DFT results

crystal	symmetry	case	theory	remark	result
Na2B12I12	P-1	V_{I} defect, site multiplicity 2, Wyckoff letter i, coordinates 0.33, 0.49, 0.24	DD-RSH-CAM	-	charge-state transition level (+1/0) referenced to the VBM 1.01 eV; charge-state transition level (+1/0) under the CBM 2.77 eV; charge-state transition level (0/-1) referenced to the VBM 3.55 eV; charge-state transition level (0/-1) under the CBM 0.23 eV
rutile MgF2	P42/mnm	interstitial Mg	DD-RSH-CAM	further charges may be stable	charge-state transition level (+2/0) referenced to the VBM 11.62 eV; charge-state transition level (+2/0) under the CBM 2.62 eV
magnesium oxide (MgO)	-	C_{i} defect	HSE06	-	charge-state transition level (+1/0) referenced to the VBM 2.89 eV; charge-state transition level (+1/0) under the CBM 3.65 eV; charge-state transition level (0/-1) referenced to the VBM 5.26 eV; charge-state transition level (0/-1) under the CBM 1.28 eV; charge-state transition level (-1/-2) referenced to the VBM 5.73 eV; charge-state transition level (-1/-2) under the CBM 0.82 eV
indium molybdenum oxide (In6MoO12)	R-3	O_{i} defect	r²SCAN with HSE06 band edges	-	charge-state transition level (+1/0) referenced to the VBM 1.66 eV; charge-state transition level (+1/0) under the CBM 2.01 eV; charge-state transition level (0/-2) referenced to the VBM 2.18 eV; charge-state transition level (0/-2) under the CBM 1.49 eV
Ca2Ge7O16	P-4b2	N on O's site, site 8i at 0.07 0.86 0.34	r²SCAN with HSE06 band edges	-	charge-state transition level (0/-1) referenced to the VBM 2.61 eV; charge-state transition level (0/-1) under the CBM 2.44 eV
amorphous Ta28.57O71.43	-	Os_{Ta} defect, site-to-site average	HSE06	this method failed its lab check; a learned potential made the glass	charge-state transition level (+1/0) referenced to the VBM 2.18 eV; charge-state transition level (+1/0) under the CBM 2.71 eV; charge-state transition level (0/-1) referenced to the VBM 3.09 eV; charge-state transition level (0/-1) under the CBM 1.80 eV; charge-state transition level (-1/-2) referenced to the VBM 3.70 eV; charge-state transition level (-1/-2) under the CBM 1.19 eV
α-CaSiN2	-	C_{N} defect, 8c (0.15, 0.72, 0.04)	HSE06	-	charge-state transition level (+1/0) referenced to the VBM 1.06 eV; charge-state transition level (+1/0) under the CBM 3.69 eV; charge-state transition level (0/-1) referenced to the VBM 1.71 eV; charge-state transition level (0/-1) under the CBM 3.03 eV
MgCaGe2O6	C2/c	Ge_{Mg} defect	r²SCAN with HSE06 band edges	further charges may be stable	charge-state transition level (+2/0) referenced to the VBM 3.76 eV; charge-state transition level (+2/0) under the CBM 1.41 eV
monoclinic ZrO2	P2_1/c	N_{O}–Cl_{O}	r²SCAN	-	charge-state transition level (0/-1) referenced to the VBM 4.14 eV
wurtz-stannite CdAg2SiS4	-	V_{Si} defect	r²SCAN with HSE06 band edges	further charges may be stable	charge-state transition level (-2/-3) referenced to the VBM 1.69 eV; charge-state transition level (-2/-3) under the CBM 0.51 eV; charge-state transition level (-3/-4) referenced to the VBM 1.96 eV; charge-state transition level (-3/-4) under the CBM 0.25 eV
silver bismuth fluoride (AgBiF4)	P4/mmm	Ag_{i} defect	r²SCAN with HSE06 band edges	further charges may be stable	charge-state transition level (+1/0) referenced to the VBM 3.56 eV; charge-state transition level (+1/0) under the CBM 0.25 eV
PbUO4	Pbcm	interstitial Pb	HSE06	-	charge-state transition level (+4/+2) referenced to the VBM 0.76 eV; charge-state transition level (+4/+2) under the CBM 2.38 eV
h-BN	-	V_{B}–Mg_{B}	HSE06	Mg_B–v_B(-3) may not be converged; Mg_B–v_B(-4) may not be converged; Mg_B–v_B can rearrange into a lower defect	charge-state transition level (-3/-4) referenced to the VBM 5.30 eV; charge-state transition level (-3/-4) under the CBM 0.25 eV
alpha-Al2O3	-	Ca_{Al}–Ca_{Al}	HSE06	the host may rearrange around Ca_Al–Ca_Al(+1)	charge-state transition level (+1/0) referenced to the VBM 0.70 eV; charge-state transition level (+1/0) under the CBM 7.40 eV
ScInS3	Cmc21	F on S's site, site 4a at 0 0.06 0.75	r²SCAN+rVV10 with HSE06 band edges	-	charge-state transition level (+1/-1) referenced to the VBM 1.66 eV; charge-state transition level (+1/-1) under the CBM 1.01 eV
amorphous Zr18.18Al18.18O63.64	-	Cu_{i} defect, site-to-site average	HSE06	this method failed its lab check; a learned potential made the glass; the carrier often lies away from the defect	charge-state transition level (+1/0) referenced to the VBM 4.56 eV; charge-state transition level (+1/0) under the CBM 0.71 eV